{"formula": "Ba2TiSe4", "sg": "#62", "xc": "r2SCAN + SOC", "spin splitting of the valence band [meV]": 0.00, "linear spin-splitting coefficient for holes [eV Å]": 0.00, "conduction-band spin splitting Δc [meV]": 0.00, "conduction-band spin-splitting constant α [eV Å]": 0.00}
{"formula": "Au(001) on Bi2O3(010) (bismite structure)", "xc": "r2SCAN+rVV10 with HSE06 band edges", "electron injection barrier [eV]": 1.68}
{"formula": "K2NaMnCl6", "sg": "#87", "xc": "r2SCAN+U+rVV10 shifted to the HSE06 gap", "long-wavelength limit of the optical refractive index n∞": 1.79, "clamped-ion dielectric permittivity ε(∞)": 3.22, "n(589 nm)": 1.66, "long-wavelength Δn": 0.138, "refractive-index anisotropy at 589 nm": 0.782, "direct absorption onset at α = 1 μm⁻¹ [eV]": 2.00}
{"formula": "ZrTiPt", "sg": "#129", "xc": "EAM (force field)", "lowest zone-center optical phonon frequency (negative if imaginary) [cm-1]": 66.93}
{"formula": "HfZr2Ni4Sb4", "sg": "#121", "xc": "r2SCAN + SOC", "remark": "The undoped crystal's own electrons and holes change the coefficient by 10 μV/K or more up to 10¹⁸ per cm³ at 600 K and up to 10¹⁹ at 900 K, and the second set's often at heavier doping and lower temperature too. Those values, of which some even have their sign reversed, hang on the gap, and on giving electrons and holes the same relaxation time. HSE06 gives these bands a gap of 0.82 eV", "intrinsic σ/τ along the a axis at 600 K [×10¹⁸ per Ω m s]": 0.0093, "intrinsic σ/τ along the a axis at 900 K [×10¹⁸ per Ω m s]": 0.19, "ratio of c-axis electrical conductivity to relaxation time at 600 K without doping [×10¹⁸ per Ω m s]": 0.011, "ratio of c-axis electrical conductivity to relaxation time at 900 K without doping [×10¹⁸ per Ω m s]": 0.25}
{"formula": "CaSn", "sg": "#63", "xc": "PET-OMAD-S (machine-learned potential)", "atomic volume [Å3/atom]": 29}
{"formula": "MgHg3Te4", "sg": "R3m", "xc": "r2SCAN", "atomic volume [Å3/atom]": 35}
{"formula": "Cs5GeO3(NH)(NH2)", "sg": "P1", "xc": "HSE06", "calculated Eg (direct) [eV]": 3.46}
{"formula": "Mn2Pd7Au3", "sg": "#69", "xc": "r2SCAN", "density of states at the Fermi level [per eV per atom]": 0.53}
{"formula": "SrCaY2Au4Zn4", "sg": "#12", "case": "+2.4% biaxial (001) strain at constant perpendicular cell length", "xc": "PBEsol", "lowest zone-center optical phonon frequency (negative if imaginary) [cm-1]": 38.43}
{"formula": "Ca4SiSb", "sg": "#123", "xc": "r2SCAN", "electronic density of states N(EF) with SO coupling [per eV per atom]": 0.44}
{"formula": "brucite magnesium dihydroxide", "sg": "#164", "xc": "B3LYP", "calculated band gap Eg [eV]": 6.2}
{"formula": "CrZr6I12", "sg": "#148", "xc": "HSE06", "clamped-ion dielectric permittivity ε(∞)": 6.09, "refractive index (RI)": 2.47, "Δn": 0.092, "electronic zero-frequency reflectivity R(0)": 0.179, "high-frequency polarizability α∞ [Å³ per formula unit]": 97.0}
{"formula": "Sr3Al2TaO9", "sg": "#164", "xc": "HSE06", "magnitude of the largest O magnetic moment within atomic spheres [Bohr magnetons]": 0.26}
{"formula": "Pr2NCl3", "sg": "Ibam", "case": "holes", "xc": "HSE06", "Seebeck coefficient S at room temperature and doping concentration 1e+18 cm⁻³ [uV/K]": 719, "Seebeck coefficient S at room temperature and doping concentration 1e+19 cm⁻³ [uV/K]": 521, "Seebeck coefficient S at room temperature and doping concentration 1e+20 cm⁻³ [uV/K]": 323, "Seebeck coefficient S at room temperature and doping concentration 1e+21 cm⁻³ [uV/K]": 135}
{"formula": "SrMgGa", "sg": "#129", "xc": "r2SCAN", "interband ε2 at 3 eV": 9.9, "interband ε2 at 5 eV": 3.2}
{"formula": "Bi2Te3(0001) [R-3m] deposited on GeO2(101) [P42/mnm]", "xc": "r2SCAN+rVV10 with HSE06 band edges", "valence-band edge of the film above that of the substrate [eV]": 2.97}
{"formula": "Ba4Zr3TiO12", "sg": "#123", "case": "(101)-oriented surface, outermost layer half a plane of BaO, subsurface ZrO2 and BaO, from the bulk band edges", "xc": "HSE06", "surface ionization energy [eV]": 5.2}
{"formula": "Mg2Co3Cu", "sg": "#166", "xc": "r2SCAN + SOC", "MAE density [MJ/m³]": 1.53, "magnetocrystalline anisotropy energy [meV per magnetic atom]": 0.26, "magnetocrystalline anisotropy field μ₀H_A [T]": 5.8, "magnetic hardness parameter": 2.11, "upper bound on (BH)_max [kJ/m³]": 86, "μ₀M_spin [T]": 0.66}
{"formula": "Ag2SnSbSe4", "sg": "#139", "xc": "r2SCAN+rVV10", "interband ε2 at 3 eV": 8.5, "interband ε2 at 5 eV": 6.7}
{"formula": "CoIn3", "sg": "#136", "xc": "r2SCAN", "density [g/cm³]": 8.17, "crystal binding energy relative to isolated atoms [eV/atom]": 2.99, "Fermi-level density of states [per eV per atom]": 0.23}
{"formula": "BaLaCu4", "sg": "P6/mmm", "xc": "PBEsol", "atomic volume [Å3/atom]": 22}
{"formula": "Rh14IrCu", "sg": "#38", "xc": "r2SCAN", "avg. Bader charge (Rh) [e]": -0.01, "avg. Bader charge (Ir) [e]": -0.22, "avg. Bader charge (Cu) [e]": 0.30}
{"formula": "KNp2I6", "sg": "#162", "xc": "r2SCAN+rVV10", "size of the spin moment per neptunium atom with spin-orbit interaction included [Bohr magnetons]": 3.99, "total spin moment (SOC included) [μB per formula unit]": 8.77}
{"formula": "HgZnSe2", "sg": "#33", "case": "positive charge carriers (holes)", "xc": "HSE06 + SOC", "Seebeck coefficient S at T = 900 K and doping concentration 1e+18 cm⁻³ [uV/K]": 624, "Seebeck coefficient S at T = 900 K and doping concentration 1e+19 cm⁻³ [uV/K]": 449, "Seebeck coefficient S at T = 900 K and doping concentration 1e+20 cm⁻³ [uV/K]": 258, "Seebeck coefficient S at T = 900 K and doping concentration 1e+21 cm⁻³ [uV/K]": 105}
{"formula": "ScRhGa5", "sg": "#123", "xc": "PBEsol", "formation energy [eV/atom]": -0.6}
{"formula": "melt-quenched amorphous (SnO2)0.65(ZnO)0.35", "xc": "r2SCAN with HSE06's shift", "remark": "a learned potential made the glass", "calculated optical band gap (Tauc) [eV]": 2.14, "n at 633 nm": 2.089}
{"formula": "MnCrNbTe4", "sg": "#8", "xc": "r2SCAN", "shear modulus G [GPa]": 26.7, "E [GPa]": 66.7, "Poisson ratio (ν)": 0.25, "density [g/cm³]": 6.62, "bulk modulus [GPa]": 44.5, "elastic anisotropy (universal index)": 0.42}
{"formula": "Pm-3m MgAg(110) on F-43m CdTe(110)", "xc": "r2SCAN+rVV10 with HSE06 band edges", "remark": "this method failed a lab check: a barrier's change between two metals on one substrate", "electron injection barrier [eV]": 0.25, "hole injection barrier [eV]": 1.04}
{"formula": "Ca2Ge(011) [Pnma] on a LaAlO3(11-20) [R-3c] substrate", "xc": "r2SCAN+rVV10", "W_sep [J/m^2]": 1.27, "d_min (film–substrate) [Å]": 2.20, "potential step due to the interface dipole [eV]": -0.52}
{"formula": "Mg2Pd5SnSi2", "sg": "#127", "xc": "r2SCAN", "3p orbital population per Si atom (occupied states)": 3.1, "centre of gravity of the occupied Si 3p states with respect to the Fermi energy [eV]": -4.42}
{"formula": "CuAu-ordered copper aluminum sulfide", "case": "native Al interstitial (Al_i)", "xc": "r2SCAN with HSE06 band edges", "(+/0) level relative to the valence band maximum [eV]": 2.17, "(+/0) level's depth below the conduction band minimum [eV]": 0.58}